| formula | symmetry | system | theory | result |
|---|---|---|---|---|
| ZnSrF6 | P-1, no. 2 | - | DFT-r2SCAN | zinc 3d occupation number per atom 9.9; zinc 3d band centre (filled states only, valence band top at zero) -3.41 eV; fluorine 2p occupation number per atom 5.5; fluorine 2p band centre (filled states only, valence band top at zero) -2.61 eV |
| VIrIn7O8 | F-43m, no. 216 | - | DFT-r2SCAN | vanadium 3d occupation number per atom 3.0; vanadium 3d band centre (filled states only, valence band top at zero) -4.28 eV; oxygen 2p occupation number per atom 4.9; oxygen 2p band centre (filled states only, valence band top at zero) -4.95 eV |
| WHf2CaO8 | Cmmm, no. 65 | - | DFT-r2SCAN | rigidity modulus 88.9 GPa; modulus of elasticity 232 GPa; Poisson's ratio (μ) 0.30; crystal density 7.77 g/cc; hydrostatic bulk modulus 194 GPa; universal elastic anisotropy (AU) 1.9 |
| Sr5Pt2Ag2 | Cmce | - | DFT-r2SCAN | electronic density of states N(EF) with SO coupling 0.47 per eV per atom |
| trigonal erbium trihydride | - | - | DFT-HSE06 | Seebeck coefficient at zero doping and 300 K with 1/τ(E) ∝ DOS(E) 86 μV/K; Seebeck coefficient at zero doping and 600 K with 1/τ(E) ∝ DOS(E) 59 μV/K; Seebeck coefficient at zero doping and 900 K with 1/τ(E) ∝ DOS(E) 50 μV/K |
| Fe2Nb2Sc2SiGe3 | Cm, no. 8 | ε_biax = -1.5% in the (100) plane | PET-MAD-S 1.6 (machine-learned potential) | atomic volume 16 A^3/atom |
| MgCaLi2Br4Cl2 | P1, no. 1 | +1% [010] uniaxial strain | M11 | computed minimum direct band gap 10.64 eV |
| SnBa2P2 | P2_1/c, no. 14 | - | r2SCAN+rVV10 | stiffness coefficient c11 68.1 GPa; stiffness coefficient c12 27.3 GPa; stiffness coefficient c13 16.1 GPa; stiffness coefficient c22 64.6 GPa; stiffness coefficient c23 20.3 GPa; stiffness coefficient c33 92.0 GPa |